DFT results

r2SCAN+rVV10 run on La2Se4Y (#63) finished: bulk resistivity times mean free path along the axis where the product is largest = 147 ×10⁻¹⁶ Ω m²
r2SCAN run on PdRuTe4 (#14) finished: bulk resistivity times mean free path along the axis where the product is largest = 25.4 ×10⁻¹⁶ Ω m²
r2SCAN run on Ag15ZnIn4 (P4/mmm) finished: bulk resistivity times mean free path along the axis where the product is largest = 12.0 ×10⁻¹⁶ Ω m²
r2SCAN run on Ni2ScZn4 (#139) finished: bulk resistivity times mean free path along the axis where the product is largest = 16.5 ×10⁻¹⁶ Ω m²
r2SCAN run on BiPt9Y2 (#123) finished: bulk resistivity times mean free path along the axis where the product is largest = 23.8 ×10⁻¹⁶ Ω m²
r2SCAN run on C2Ta3 (#164) finished: bulk resistivity times mean free path along the axis where the product is largest = 74.6 ×10⁻¹⁶ Ω m²
r2SCAN run on Ba2Ir2Sn (#15) finished: bulk resistivity times mean free path along the axis where the product is largest = 262 ×10⁻¹⁶ Ω m²
r2SCAN run on Mn5Sn7 (I4mm) finished: bulk resistivity times mean free path along the axis where the product is largest = 29.2 ×10⁻¹⁶ Ω m², spin polarization P of the electric current = -9 %
r2SCAN run on Co3FeTa2 (#166) finished: bulk resistivity times mean free path along the axis where the product is largest = 14.3 ×10⁻¹⁶ Ω m², spin polarization P of the electric current = 38 %
r2SCAN run on BaAgIn2Ga (I4mm) finished: bulk resistivity times mean free path along the axis where the product is largest = 21.2 ×10⁻¹⁶ Ω m²
r2SCAN run on AsCa2Pt3 (#166) finished: bulk resistivity times mean free path along the axis where the product is largest = 19.2 ×10⁻¹⁶ Ω m²
r2SCAN run on FeHfRhSc (#99) finished: bulk resistivity times mean free path along the axis where the product is largest = 27.8 ×10⁻¹⁶ Ω m²